Simulation summary

Formula  Space group  System  Functional  Remark  Result  experiment
orthorhombic BaPtBi  No. 74  -  r2SCAN+rVV10  -  energy above the convex hull 34 meV per atom; E<sub>coh</sub> per atom 4.47 eV per atom; DOS(E<sub>F</sub>) 0.41 per eV per atom; unrenormalized Sommerfeld coefficient γ<sub>0</sub> 2.88 mJ/(mol K²); mass density 9.62 g/cm3; formation energy with SOC -0.798 eV per atom  -
trigonal Ti<sub>2</sub>Ta<sub>4</sub>CN<sub>5</sub>  No. 156  -  PBEsol+DMFT  -  electronic heat capacity coefficient 22.06 mJ/(mol K²)  -
monoclinic La<sub>2</sub>Al<sub>3</sub>Ge<sub>2</sub>  No. 12  -  DFT-r2SCAN  -  energy above the convex hull 145 meV per atom; E<sub>coh</sub> per atom 4.31 eV per atom; DOS(E<sub>F</sub>) 0.38 per eV per atom; unrenormalized Sommerfeld coefficient γ<sub>0</sub> 6.23 mJ/(mol K²); mass density 5.33 g/cm3  -
monoclinic MnPS<sub>4</sub>  No. 12  -  r2SCAN+rVV10  -  energy above the convex hull 85 meV per atom; E<sub>coh</sub> per atom 3.69 eV per atom; DOS(E<sub>F</sub>) 0.13 per eV per atom; unrenormalized Sommerfeld coefficient γ<sub>0</sub> 1.80 mJ/(mol K²); mass density 3.31 g/cm3  -
orthorhombic Ho<sub>2</sub>OsB<sub>6</sub>  No. 55  -  DFT-r2SCAN  4f levels left out  energy above the convex hull 0.0 meV per atom; DOS(E<sub>F</sub>) 0.07 per eV per atom; unrenormalized Sommerfeld coefficient γ<sub>0</sub> 1.44 mJ/(mol K²); mass density 10.22 g/cm3; formation energy with SOC -0.752 eV per atom  -
monoclinic Au<sub>8</sub>Ga<sub>2</sub>Ge  No. 12  -  DFT-r2SCAN  -  energy above the convex hull 55 meV per atom; E<sub>coh</sub> per atom 3.39 eV per atom; DOS(E<sub>F</sub>) 0.28 per eV per atom; unrenormalized Sommerfeld coefficient γ<sub>0</sub> 7.4 mJ/(mol K²); mass density 14.91 g/cm3; formation energy with SOC -0.029 eV per atom  -
trigonal Mo<sub>2</sub>STe<sub>3</sub>  No. 156  +3% biaxial strain parallel to (0001)  PBEsol+DMFT  -  electronic heat capacity coefficient 1.452 mJ/(mol K²)  -
monoclinic Sc<sub>2</sub>Ir<sub>2</sub>B  No. 12  -  PET-MAD, harmonic, on a structure that the potential relaxed and DFT didn't  -  first phononic band gap edge ratio from a machine-learned interatomic potential (upper/lower, 1 when there is no gap) 1.05; E<sub>ZP</sub> (ML potential) 46.4 meV per atom; vibrational contribution to the entropy at T = 298 K (ML potential) 140.0 J/(mol K)  -
Ag2RuF8  C2/m, no. 12  -  DFT-r2SCAN  -  energy above the convex hull 42 meV per atom; E<sub>coh</sub> per atom 3.40 eV per atom; DOS(E<sub>F</sub>) 0.10 per eV per atom; unrenormalized Sommerfeld coefficient γ<sub>0</sub> 2.5 mJ/(mol K²); mass density 4.72 g/cm3  -
YTiB4  Pbam, no. 55  double counting: fixed, bands: r2scan, kelvin: 600  r2SCAN+DMFT at 600 K with a fixed double counting  -  minimum of the magnetic-ion character at the VBM and at the CBM (DMFT, 0 if gapless or if the gap is set by a wide band) 0.00 %; electronic heat capacity coefficient by DMFT 7.44 mJ/(mol K²)  -
VMoAs2  Pmc21  -  DFT-r2SCAN  -  energy above the convex hull 36 meV per atom; E<sub>coh</sub> per atom 4.46 eV per atom; DOS(E<sub>F</sub>) 0.37 per eV per atom; unrenormalized Sommerfeld coefficient γ<sub>0</sub> 3.44 mJ/(mol K²); mass density 7.71 g/cm3  -
β-Mg<sub>2</sub>V<sub>2</sub>O<sub>7</sub>  -  -  DFT-r2SCAN  -  C<sub>V</sub> at 50 K 24 J/(mol K); C<sub>V</sub> at 100 K 76 J/(mol K); C<sub>V</sub> at 200 K 155 J/(mol K); C<sub>V</sub> at 298 K 197 J/(mol K); C<sub>V</sub> at 600 K 248 J/(mol K); C<sub>V</sub> at 1000 K 264 J/(mol K)  heat capacity = 203.47 J/(mol K) (triclinic, 298 K)
cubic Fe<sub>3</sub>Si  No. 223  -  PBEsol+DMFT  -  electronic heat capacity coefficient 68.32 mJ/(mol K²)  -
hexagonal YRu<sub>3</sub>Ga<sub>2</sub>  No. 191  -  DFT-r2SCAN  -  energy above the convex hull 68 meV per atom; E<sub>coh</sub> per atom 5.15 eV per atom; DOS(E<sub>F</sub>) 0.67 per eV per atom; unrenormalized Sommerfeld coefficient γ<sub>0</sub> 9.42 mJ/(mol K²); mass density 8.67 g/cm3  -
orthorhombic HfCuAl  No. 38  -  DFT-r2SCAN  -  energy above the convex hull 58 meV per atom; E<sub>coh</sub> per atom 5.00 eV per atom; DOS(E<sub>F</sub>) 0.55 per eV per atom; unrenormalized Sommerfeld coefficient γ<sub>0</sub> 3.87 mJ/(mol K²); mass density 9.41 g/cm3; formation energy with SOC -0.384 eV per atom  -
trigonal Ni<sub>3</sub>P<sub>2</sub>Se<sub>8</sub>  No. 164  -  r2SCAN+rVV10  -  C<sub>V</sub> at 50 K 103 J/(mol K); C<sub>V</sub> at 100 K 192 J/(mol K); C<sub>V</sub> at 200 K 269 J/(mol K); C<sub>V</sub> at 298 K 295 J/(mol K); C<sub>V</sub> at 600 K 316 J/(mol K); C<sub>V</sub> at 1000 K 321 J/(mol K)  -
Sc2Ir3Al9  C2/c  -  r2SCAN, harmonic  -  first phonon band gap edge ratio from r2SCAN (upper/lower, 1 when there is no gap) 1.08; r2SCAN zero-point vibrational energy 45.7 meV per atom; r2SCAN vibrational entropy at 298 K 349 J/(mol K)  -
hexagonal Y<sub>6</sub>Ag<sub>2</sub>Ge  No. 189  -  DFT-r2SCAN  -  energy above the convex hull 69 meV per atom; E<sub>coh</sub> per atom 4.17 eV per atom; DOS(E<sub>F</sub>) 0.67 per eV per atom; unrenormalized Sommerfeld coefficient γ<sub>0</sub> 14.22 mJ/(mol K²); mass density 5.60 g/cm3  -
hexagonal MgPd<sub>2</sub>Sb  No. 194  -  DFT-r2SCAN  -  energy above the convex hull 45 meV per atom; E<sub>coh</sub> per atom 3.69 eV per atom; DOS(E<sub>F</sub>) 0.27 per eV per atom; unrenormalized Sommerfeld coefficient γ<sub>0</sub> 2.56 mJ/(mol K²); mass density 8.31 g/cm3; formation energy with SOC -0.571 eV per atom  -
B2 CoGa  -  3 GPa  PET-OMAD-S (machine-learned potential)  -  average linear thermal expansion coefficient at room temperature 11.73 10⁻⁶/K; Grüneisen parameter at room temperature 2.030; constant-pressure heat capacity at room temperature 47.10 J/(mol K); absolute entropy at 298.15 K 56.78 J/(mol K)  -
monoclinic Mn<sub>2</sub>RhSe<sub>4</sub>  No. 8  -  DFT-r2SCAN  -  energy above the convex hull 67 meV per atom; E<sub>coh</sub> per atom 3.84 eV per atom; DOS(E<sub>F</sub>) 0.32 per eV per atom; unrenormalized Sommerfeld coefficient γ<sub>0</sub> 5.39 mJ/(mol K²); mass density 6.24 g/cm3  -
La2Cr4Si3GeC2  I4mm  -  PBEsol+DMFT  -  electronic heat capacity coefficient 68.72 mJ/(mol K²)  -
VWB3  Cmcm  -  DFT-r2SCAN  -  energy above the convex hull 23 meV per atom; E<sub>coh</sub> per atom 6.84 eV per atom; DOS(E<sub>F</sub>) 0.36 per eV per atom; unrenormalized Sommerfeld coefficient γ<sub>0</sub> 4.25 mJ/(mol K²); mass density 10.04 g/cm3; formation energy with SOC -0.590 eV per atom  -
Hg4SeS3  Pmn21  -  r2SCAN+rVV10  -  C<sub>V</sub> at 50 K 93.6 J/(mol K); C<sub>V</sub> at 100 K 140.0 J/(mol K); C<sub>V</sub> at 200 K 178.4 J/(mol K); C<sub>V</sub> at 298 K 189.6 J/(mol K); C<sub>V</sub> at 600 K 196.8 J/(mol K); C<sub>V</sub> at 1000 K 198.4 J/(mol K)  -